hexagonal Rh3Y7 (space group No. 186) / DFT (r2SCAN) / density: 5.94 g/cm³ / energy above competing phases: 6 meV/atom / cohesive energy: 5.12 eV/atom / states at Fermi level: 0.62 per eV per atom
monoclinic Bi14O36Se5 (space group No. 5), H in an interstitial position (H(i)), equilibrated with the crystal's decomposition phases / r2SCAN with HSE06 band edges / formation energy with Fermi level at valence band top (charge +1): -1.16 eV / formation energy with Fermi level at valence band top (charge 0): 1.36 eV / formation energy with Fermi level at valence band top (charge -1): 3.07 eV